Within r²SCAN, Sr2Pd2Cu in C2/c is found to have a width of hyperbolic range of 0.00 eV and a mean interband ε2 from 800 to 2500 nm of 26.
Within r²SCAN, the Pd-Al compound PdAl5 in I4/mcm is found to have a width of hyperbolic range of 0.00 eV and a mean interband ε2 from 800 to 2500 nm of 54.
MgAg2Al in P4/mmm was studied in r²SCAN, where its width of hyperbolic range equals 0.00 eV and its mean interband ε2 from 800 to 2500 nm equals 17.
the La-Ir-Zn compound LaIrZn2 in R3m was studied in r²SCAN, where its width of hyperbolic range equals 0.00 eV and its mean interband ε2 from 800 to 2500 nm equals 39.
Mn2Fe in P-62m was studied in r²SCAN, where its width of hyperbolic range equals 0.00 eV and its mean interband ε2 from 800 to 2500 nm equals 23.
Within r²SCAN, Ca2MgScSe4 in P2/m is found to have a width of hyperbolic range of 0.22 eV and a mean interband ε2 from 800 to 2500 nm of 1.1.
Y2NiAl2 in Immm was studied in r²SCAN, where its width of hyperbolic range equals 0.00 eV and its mean interband ε2 from 800 to 2500 nm equals 31.
the Y-Zn-Sn compound Y2Zn3Sn in Pmm2 was studied in r²SCAN, where its width of hyperbolic range equals 0.00 eV and its mean interband ε2 from 800 to 2500 nm equals 25.
Within r²SCAN+rVV10, Br3 P1 S2 Sr6 in C2/m is found to have a width of hyperbolic range of 0.00 eV and a mean interband ε2 from 800 to 2500 nm of 0.72.
the La-Cu-Zn-Ga compound LaCu2ZnGa in I-4m2 was studied in r²SCAN, where its width of hyperbolic range equals 0.00 eV and its mean interband ε2 from 800 to 2500 nm equals 48.
the Mg-Rh-Ag compound Mg6RhAg2 in P-3m1 was studied in r²SCAN, where its width of hyperbolic range equals 0.00 eV and its mean interband ε2 from 800 to 2500 nm equals 30.
Ca2 Ge1 Pd3 Si4 in P-4m2 was studied in r²SCAN, where its width of hyperbolic range equals 0.00 eV and its mean interband ε2 from 800 to 2500 nm equals 35.
CaCuAl in P-62m was studied in r²SCAN, where its width of hyperbolic range equals 0.00 eV and its mean interband ε2 from 800 to 2500 nm equals 36.